Calculated properties

Compound, Space group, Theory, Result
LiBaSb, P63/mmc, r²SCAN, unit cell volume (6 atoms) 192.8 Å³; volume per atom 32.14 Å³
Hg3MgSe2Te2, R3m, HSE, cell volume (hexagonal axes) 760.3 Å³; number of atoms in the cell 24; volume per atom 31.68 Å³
Sc6PTe3S2, C2/m, r²SCAN, conventional cell volume 516.5 Å³; number of formula units Z 2
TiTa3Nb2C3, P3m1, PET-OMat-S (machine-learned potential), unit cell volume (9 atoms) 125.5 Å³; volume per atom 13.95 Å³
FeCoPt2Ni4, P-4m2, PET-OMat-S (machine-learned potential), unit cell volume 195.0 Å³; number of formula units Z 2
BiGaSb2S6, R3m, r²SCAN+D3(BJ), "cell volume V (hexagonal axes, 30 atoms) 697.0 Å³"
Na3U4O12, Im-3, r²SCAN, volume of the conventional unit cell (38 atoms) 563.5 Å³; volume per atom 14.83 Å³
Bi4SeS5, P21/m, PET-OMat-S+D3(BJ) (machine-learned potential), volume of the unit cell 493.4 Å³; number of formula units Z 2; volume per atom 24.67 Å³
GaAlBP3, P3m1, rSCAN, unit cell volume (6 atoms) 105.5 Å³
Pt10In2CSe, Pmmm, GGA-PBE, unit cell volume (Z = 1) 226.2 Å³
Hf2ZrTiN4, P3m1, PET-OMAD-S (machine-learned potential), cell volume 87.60 Å³; number of formula units Z 1
Pd4Zn3, R-3, r²SCAN, "volume of the conventional unit cell (hexagonal axes, Z = 6) 592.2 Å³"